First-principles data

With HSE06 without dispersion (on r2SCAN+rVV10's structures), we obtain for I2SnY2 in R-3m, #166 (scheme: MBD-FI, parts: layers) an exfoliation energy in HSE06 without a dispersion term of -1.2 meV/Å².
With HSE06 without dispersion (on r2SCAN+rVV10's structures), we obtain for berndtite (tin disulfide) in P-3m1, #164 (scheme: MBD-FI, parts: layers) an exfoliation energy in HSE06 without a dispersion term of -2.3 meV/Å².